DFT results

Ag2AlCl6FeI2 (No. 1), superlattice, 2/2 stacking / DFT-r2SCAN / average distance d_avg from Al to the 3 nearest atoms 2.149 angstrom